Simulation summary

elpasolite-type (NH$_4$)$_2$NaGaF$_6$ / DFT (r2SCAN) / ΔE(VB1–VB2): 0.00 eV
C9H8O (P21/c) / r²SCAN+rVV10 / ΔE(VB1–VB2): 0.00 eV